Computed values

tetragonal Mg₂GeSe₄ (space group #121) by PET-OMat-S (machine-learned potential) => unit cell volume 397.9 Å³, number of formula units Z 2, volume per atom 28.42 Å³
cubic MgCu₄Tl (space group #216) by r²SCAN => volume of the conventional unit cell (Z = 4) 348.8 Å³